Calculated properties

We ran r2SCAN on orthorhombic BaF2 (space group Pnma) and found that its electron density of states mass is 0.79 m_e, its effective density of conduction states at 300 K is 1.7e+19 per cm³, its distance to the next conduction band is 0.21 eV, its hole mass is 5.7 m_e, its hole density of states mass is 8.1 m_e and its effective density of valence states at 300 K is 5.8e+20 per cm³.
When SmCuW2O8 (space group P-1) is calculated with r2SCAN, the electron density of states mass is 6.3 m_e, the effective density of conduction states at 300 K is 4e+20 per cm³, the distance to the next conduction band is 0.23 eV, the hole mass is 4.8 m_e, the hole density of states mass is 7.1 m_e and the effective density of valence states at 300 K is 4.7e+20 per cm³.
When Rb2CuCl4 (space group Cmce) is calculated with r²SCAN+rVV10, the electron density of states mass is 5.5 m_e, the effective density of conduction states at 300 K is 3.2e+20 per cm³, the distance to the next conduction band of its spin is 0.00 eV, the distance to the conduction bottom of the other spin is 3.53 eV, the hole mass is 0.99 m_e and the hole density of states mass is 1.3 m_e.
We ran r²SCAN+rVV10 on C18H36B20Cu2 (space group P-1) and found that its electron density of states mass is 3.9 m_e, its effective density of conduction states at 300 K is 1.9e+20 per cm³, its distance to the next conduction band is 0.16 eV, its hole mass is 14 m_e, its hole density of states mass is 10 m_e and its effective density of valence states at 300 K is 8e+20 per cm³.
When K2ThF6 (space group Immm) is calculated with r2SCAN, the electron density of states mass is 15 m_e, the effective density of conduction states at 300 K is 1.5e+21 per cm³, the distance to the next conduction band is 0.26 eV, the hole mass is 11 m_e, the hole density of states mass is 21 m_e and the effective density of valence states at 300 K is 2.5e+21 per cm³.
When C7H5NO4 (space group P-1) is calculated with r²SCAN+rVV10, the electron density of states mass is 3.4 m_e, the effective density of conduction states at 300 K is 1.6e+20 per cm³, the distance to the next conduction band is 0.03 eV, the hole mass is 3.5 m_e, the hole density of states mass is 5.2 m_e and the effective density of valence states at 300 K is 3e+20 per cm³.
When Be3Mn4Si3O12Te (space group P-43n) is calculated with r²SCAN+U, the electron density of states mass is 0.42 m_e, the effective density of conduction states at 300 K is 6.7e+18 per cm³, the distance to the next conduction band of its spin is 0.71 eV, the hole mass is 18 m_e, the hole density of states mass is 15 m_e and the effective density of valence states at 300 K is 1.4e+21 per cm³.
When Mn2Te3O8 (space group C2/c) is calculated with r²SCAN+U, the electron density of states mass is 4.2 m_e, the effective density of conduction states at 300 K is 2.1e+20 per cm³, the distance to the next conduction band of its spin is 0.00 eV, the hole mass is 12 m_e, the hole density of states mass is 9.9 m_e and the effective density of valence states at 300 K is 7.8e+20 per cm³.
We ran r2SCAN on half-Heusler ZrCoSb and found that its electron density of states mass is 3.9 m_e, its effective density of conduction states at 300 K is 1.9e+20 per cm³, its distance to the next conduction band is 0.81 eV, its hole mass is 1.3 m_e, its hole density of states mass is 5.4 m_e and its effective density of valence states at 300 K is 3.2e+20 per cm³.
When Sc6UO12 (space group R-3) is calculated with r2SCAN, the electron density of states mass is 21 m_e, the effective density of conduction states at 300 K is 2.5e+21 per cm³, the distance to the next conduction band is 0.71 eV, the hole mass is 3.2 m_e, the hole density of states mass is 10 m_e and the effective density of valence states at 300 K is 8e+20 per cm³.
When Cs3V2Br9 (space group P63/mmc) is calculated with r²SCAN+U+rVV10, the electron density of states mass is 1.2 m_e, the effective density of conduction states at 300 K is 3.1e+19 per cm³, the distance to the next conduction band of its spin is 0.00 eV, the distance to the conduction bottom of the other spin is 1.13 eV, the hole mass is 4.3 m_e and the hole density of states mass is 4.2 m_e.
We ran r2SCAN on RbEuZrF7 (space group Cmcm) and found that its electron density of states mass is 11 m_e, its effective density of conduction states at 300 K is 9.1e+20 per cm³, its distance to the next conduction band of its spin is 0.00 eV, its distance to the conduction bottom of the other spin is 0.10 eV, its hole density of states mass is 36 m_e and its effective density of valence states at 300 K is 5.5e+21 per cm³.